Computed values

Within r²SCAN, a neutral vacant silver site (VAg) in Ba2AgGa3Al4 in No. 115 (Ag-rich) is found to have a formation energy before relaxation of 1.14 eV and a change in total magnetic moment of 0.0 μB.
Within r²SCAN, a neutral vacant oxygen site (VO) in BiGaTeO6 in No. 149 (O-rich) is found to have a formation energy before relaxation of 3.95 eV and a change in total magnetic moment of 0.0 μB.
Within r²SCAN, a neutral Pd vacancy in Pd2ZrGa in Fm-3m (Pd-rich) (remark: Another defect let the crystal relax to a form that is 8 meV per atom lower, so the crystal may be unstable, though in a metal so small a gain may come from the sampling of k-points) is found to have a formation energy before relaxation of 1.34 eV and a change in total magnetic moment of 0.0 μB.
A neutral N vacancy in Ti3NiAl2N in Fd-3m (N-rich) was studied in r²SCAN, where its formation energy before relaxation equals 4.97 eV and its change in total magnetic moment equals 0.0 μB.
A neutral vacant mercury site (VHg) in Ag2HgSiSe4 in No. 121 (Hg-rich) was studied in r2SCAN+rVV10, where its formation energy before relaxation equals 1.91 eV.
A neutral vacant oxygen site (VO) in Sn6SiO8 in No. 216 (lattice site 16e, (x, y, z) = (0.9, 0.9, 0.9), at the O-rich chemical potential) was studied in r²SCAN (remark: Another defect let the crystal relax to a form that is 7 meV per atom lower, so the crystal is unstable at 0 K), where its formation energy before relaxation equals 4.17 eV and its change in total magnetic moment equals 0.0 μB.
A neutral vacant copper site (VCu) in Ag2Cu2O3 in No. 141 (Cu-rich) was studied in r²SCAN, where its formation energy before relaxation equals 3.18 eV.
A neutral B vacancy in NdRh2B2C in I4/mmm (B-rich) was studied in r²SCAN, where its formation energy before relaxation equals 4.32 eV and its ΔM_tot (excluding 4f moments) equals 0.0 μB.
Within r²SCAN, a neutral Ga vacancy in Mn2Ga2Si in P-3m1 (Ga-rich) (remark: ends as Mn on Ga's site beside a vacancy of Mn) is found to have a formation energy before relaxation of 1.90 eV.
A neutral Tl vacancy in Li5Tl2 in R-3m (Tl-rich) was studied in r²SCAN, where its formation energy before relaxation equals 1.46 eV.
Within r2SCAN+rVV10, a neutral vacant mercury site (VHg) in HgSbAs in No. 160 (Hg-rich) is found to have a formation energy before relaxation of 0.20 eV.
Within r²SCAN, a neutral vacant oxygen site (VO) in monoclinic Y4Al2O9 (lattice site 4e, (x, y, z) = (0.43, 0.24, 0.62), at the O-rich chemical potential) is found to have a formation energy before relaxation of 6.79 eV and a change in total magnetic moment of 0.0 μB.
A neutral vacant titanium site (VTi) in Sc5TiCu6 in No. 71 (Ti-rich) was studied in r²SCAN (remark: ends as Cu on Ti's site beside a vacancy of Cu), where its formation energy before relaxation equals 2.25 eV and its change in total magnetic moment equals 0.0 μB.
Within r²SCAN, a neutral vacant ruthenium site (VRu) in monostrontium ruthenate (SrRuO3) in No. 20 (Ru-rich) is found to have a formation energy before relaxation of 4.58 eV and a change in total magnetic moment of 2 μB.
Within r²SCAN, a neutral vacant oxygen site (VO) in cubic perovskite barium metastannate (O-rich) is found to have a formation energy before relaxation of 4.45 eV and a change in total magnetic moment of 0.0 μB.
A neutral vacant oxygen site (VO) in ordered Hf0.75Zr0.25O2 in No. 2 (2i, frac. coords. 0.05 0.48 0.62, μ_O at the O-rich limit) was studied in r²SCAN, where its formation energy before relaxation equals 6.75 eV and its change in total magnetic moment equals 0.0 μB.